First-principles data

* CaAuSb (space group P63mc): r2SCAN ε″ (interband, 0.5 eV) 6.4, ε″ (interband, 0.75 eV) 5.8, ε″ (interband, 1 eV) 6.2, ε″ (interband, 1.25 eV) 6.5, ε″ (interband, 1.5 eV) 6.4, ε″ (interband, 2 eV) 30
* SnSi4GeC4 (space group Cm): N12 volume 12.6 Å3/atom
* Ti2S3 (space group R-3): r2SCAN compression modulus 85 GPa
* PrFeGe2O7 (space group P21/c): r²SCAN+U (remark: 4f levels left out) hull distance 0.0 meV per atom, crystal density 5.37 g/cm³, total magnetic moment without the 4f contribution 0.00 μB per formula unit
* V6CrAl (space group Pm-3): r2SCAN single-crystal elastic constant C11 290 GPa, single-crystal elastic constant C12 105 GPa, single-crystal elastic constant C44 70.8 GPa
* Pd3Ge4 (space group R-3m): r2SCAN ε″ (interband, 0.5 eV) 51, ε″ (interband, 0.75 eV) 40, ε″ (interband, 1 eV) 41, ε″ (interband, 1.25 eV) 35, ε″ (interband, 1.5 eV) 22, ε″ (interband, 2 eV) 17
* TaV2Mo3 (space group P4/mmm): r2SCAN ε″ (interband, 3 eV) 22, ε″ (interband, 5 eV) 15
* (100)-oriented Sc3IrGa2 surface (space group P4/mmm), 3 Sc termination above IrGa2 and, on the other side, IrGa2 termination above 3 Sc: r2SCAN γ_avg 1.87 J/m², directionally averaged mean tensile surface stress f 0.7 N/m